First-principles data

1. CHf$_2$N$_2$Ti (space group I4/mmm): DFT (LDA) N(E) within ~0.2 eV of E$_F$ 0.270 states/eV per atom
2. C$_3$Ta$_2$V$_2$ (space group C2/m): DFT-r2SCAN N(E) within ~0.2 eV of E$_F$ 0.496 states/eV per atom
3. BaNi$_2$Si, (100) film, ≈10-Å-thick layer: optB88-vdW N(E) within ~0.2 eV of E$_F$ 0.583 states/eV per atom
4. PtY$_3$Zn$_2$ (space group P4/mmm): BEEF-vdW N(E) within ~0.2 eV of E$_F$ 0.694 states/eV per atom
5. Co$_6$Ti$_5$Zn(001) slab (space group Immm), 6.2 Å thick: DFT-PBEsol N(E) within ~0.2 eV of E$_F$ 0.818 states/eV per atom, largest atomic spin magnetic moment 0.000 μ_B
6. Nb$_2$O$_6$Y(010) slab (space group C2/m), 5.7 Å thick: DFT-PBEsol N(E) within ~0.2 eV of E$_F$ 0.261 states/eV per atom
7. MgAu2Al (space group Fm-3m): DFT-PBEsol N(E) within ~0.2 eV of E$_F$ 0.266 states/eV per atom, ⟨v$_F$⟩ 12.93 10⁵ m/s, directionally averaged bare plasma frequency 8.425 eV, orientation-averaged ρλ product 9.105 10⁻¹⁶ Ω m²
8. AlIrW$_6$ (space group Pm$\bar{3}$): DFT-HSE06 N(E) within ~0.2 eV of E$_F$ 0.736 states/eV per atom